Calculated properties

Mg2Pt3In (space group P-3m1) was studied in DFT (r2SCAN), where its partial DOS of Pt 5d states at E_F per eV and Pt atom equals 0.33, its partial DOS of In 5s states at E_F per eV and In atom equals 0.080 and its partial DOS of In 5p states at E_F per eV and In atom equals 0.40. CuCo5O8 (space group R-3m, rhombohedral) was studied in hybrid DFT (HSE06), where its magnitude of the largest Co magnetic moment within atomic spheres equals 2.45 Bohr magnetons, its magnitude of the largest Cu magnetic moment within atomic spheres equals 1.06 Bohr magnetons and its magnitude of the largest O magnetic moment within atomic spheres equals 0.10 Bohr magnetons.